Computed values

| Compound | Symmetry | Method | Result |
|---|---|---|---|
| cubic sodium chlorate | - | r2SCAN | conventional cell volume 279.6 Å³; number of formula units Z 4 |
| SrMgPtGe2 | I-4m2, #119 | r2SCAN | conventional cell volume 204.8 Å³; number of formula units Z 2; volume per atom 20.48 Å³ |
| NaAcS2 | I4_1/amd, #141 | r2SCAN+rVV10 | conventional cell volume 435.8 Å³; number of formula units Z 4 |
| Li4TiF7 | Imm2, #44 | r2SCAN+U | conventional cell volume 289.4 Å³; number of formula units Z 2; volume per atom 12.06 Å³ |
| NaB15 | Imma | PBE+D3 | conventional cell volume 494.7 Å³; number of formula units Z 4 |
| Mg2HfIn | P4/mmm, #123 | r2SCAN+SOC | conventional cell volume (4 atoms) 83.95 Å³ |
| NiCuAl2 | R3m, #160 | r2SCAN+rVV10 | conventional cell volume (hexagonal axes, 12 atoms) 155.5 Å³ |
| 1T-nickel ditelluride | - | r2SCAN+rVV10 | conventional cell volume (3 atoms) 68.00 Å³ |
| Zr4GaSi | I422, #97 | r2SCAN+SOC | conventional cell volume 238.5 Å³; number of atoms in the cell 12 |
| Sr3Ga3Ge2TaO14 | P321, #150 | HSE06 | conventional cell volume (23 atoms) 314.1 Å³; volume per atom 13.65 Å³ |
| NbSiC2 | P-3m1, #164 | PET-OMAD-S (machine-learned potential) | conventional cell volume (8 atoms) 93.23 Å³ |
| CaCu2Sb2 | P-3m1 | PBEsol | conventional cell volume (5 atoms) 111.0 Å³ |
| NiMn2Te4 | Fd-3m, #227 | r2SCAN | conventional cell volume 1403 Å³; number of formula units Z 8 |
| CaAuLi | Imm2, #44 | r2SCAN | conventional cell volume 262.7 Å³; number of formula units Z 4 |
| Cs3InF4 | R3m, #160 | SevenNet-l3i5 (machine-learned potential) | conventional cell volume (hexagonal axes) 687.8 Å³; number of atoms in the cell 24; volume per atom 28.66 Å³ |
| Mg3Zn5Se8 | Pm | PBEsol | conventional cell volume 380.8 Å³; number of formula units Z 1 |
| Sn7S2Se2Te3 | C2/m, #12 | PBEsol | conventional cell volume 769.3 Å³; number of formula units Z 2; volume per atom 27.47 Å³ |
| PtPd4Cu3 | Pmmm, #47 | EAM (force field) | conventional cell volume (8 atoms) 109.3 Å³ |
| TlTaS3 | Pnma | PBEsol | conventional cell volume (20 atoms) 446.2 Å³ |
| Cd5MgS5Se | P31m, #157 | r2SCAN | conventional cell volume 305.7 Å³; number of formula units Z 1 |
| 3R-calcium digermanide | - | AM05 | conventional cell volume (hexagonal axes) 212.8 Å³; number of atoms in the cell 9 |
| CaMn9Si2 | I4_1/amd, #141 | PBE | conventional cell volume (Z = 4) 607.2 Å³ |
| HfVSe3Te | Cm, #8 | rVV10 | conventional cell volume 302.5 Å³; number of formula units Z 2 |
| Zr4As3O | Cmmm, #65 | PBEsol | conventional cell volume 286.1 Å³; number of formula units Z 2 |